Simulation summary

- Rh4AgIn5 intermetallic (space group P3m1): Meep, on r²SCAN contrast of the reticle's dense line/space pattern 95.4 %, two-pitch best-focus delta of the mask 7.2 nm
- LiY2Ti2O5S2 (space group Immm): Meep, on r²SCAN contrast of the reticle's dense line/space pattern 97.4 %, two-pitch best-focus delta of the mask 5.1 nm